First-principles data

With r2SCAN+D3(BJ), we obtain for Mo2VReS8 in Imm2 a unit cell volume of 420.6 Å³ and a number of atoms in the cell of 24.
With PET-OMat-S (machine-learned potential), we obtain for ScInS3 in Cm a unit cell volume (20 atoms) of 452.5 Å³.
With HSE06, we obtain for Ti5TaAl2C4 in P-3m1 a unit cell volume (12 atoms) of 152.0 Å³.
Calculations on RhPt3 in Pm-3m with SCAN+rVV10 yield a unit cell volume of 57.58 Å³ and a number of formula units Z of 1.
With PET-MAD-S 1.6+D3(BJ) (machine-learned potential), we obtain for AuVF6 in R-3 a unit cell volume (hexagonal axes) of 325.8 Å³ and a number of atoms in the cell of 24.
With PBEsol, we obtain for Fe7Sn in I4/mmm a unit cell volume of 192.5 Å³ and a number of formula units Z of 2.
Calculations on rock-salt manganous oxide in Fm-3m with PBE (remark: not the ground state) yield a unit cell volume (8 atoms) of 88.36 Å³ and a volume per atom of 11.04 Å³.
Calculations on Sr2AgGe3 in Fmmm with r2SCAN yield a unit cell volume (48 atoms) of 1212 Å³ and a volume per atom of 25.25 Å³.
With PBE, we obtain for GdCo2B2 in I4/mmm a unit cell volume of 121.2 Å³, a number of formula units Z of 2 and a volume per atom of 12.12 Å³.
Calculations on Si2SeS in C2 with vdW-DF2 yield a unit cell volume of 214.8 Å³ and a number of formula units Z of 2.
Calculations on GdFe8AsP4 in Pmmn with PBE+U yield a unit cell volume of 351.4 Å³ and a number of atoms in the cell of 28.
With PBEsol, we obtain for Mg4ZnSTe4 in P1 a unit cell volume (10 atoms) of 298.1 Å³.
With r2SCAN, we obtain for VIr4Pd3 in I4/mmm a unit cell volume of 227.6 Å³, a number of atoms in the cell of 16 and a volume per atom of 14.23 Å³.
Calculations on Mg2SSe in R-3m with vdW-DF yield a unit cell volume (hexagonal axes) of 243.8 Å³, a number of formula units Z of 3 and a volume per atom of 20.32 Å³.
With PET-OMat-S (machine-learned potential), we obtain for Ru4Co2PdNi in Amm2 a unit cell volume (16 atoms) of 206.3 Å³ and a volume per atom of 12.89 Å³.
Calculations on YCu4Al2 in I4/mmm with r2SCAN yield a unit cell volume (14 atoms) of 206.1 Å³.
Calculations on NbAsP in Cm with r2SCAN yield a unit cell volume of 205.7 Å³, a number of atoms in the cell of 12 and a volume per atom of 17.15 Å³.
Calculations on ordered Ge0.25Si0.75 in P-6m2 with PET-OMAD-S (machine-learned potential) yield a unit cell volume of 164.7 Å³, a number of atoms in the cell of 8 and a volume per atom of 20.59 Å³.
With PBE, we obtain for 3C-carborundum a unit cell volume of 84.00 Å³ and a number of atoms in the cell of 8.
With PBE, we obtain for YTiO3 in R3c a unit cell volume (hexagonal axes) of 365.7 Å³ and a number of atoms in the cell of 30.
With r2SCAN, we obtain for SbGaP2 in P-4m2 a unit cell volume (4 atoms) of 99.08 Å³.
Calculations on Na in Im-3m with PBEsol yield a unit cell volume (2 atoms) of 72.63 Å³.
Calculations on PdSeS in P212121 with rev-vdW-DF2 yield a unit cell volume (12 atoms) of 245.8 Å³.
Calculations on LiPr2Ni2 in Immm with r2SCAN yield a unit cell volume of 210.4 Å³, a number of atoms in the cell of 10 and a volume per atom of 21.04 Å³.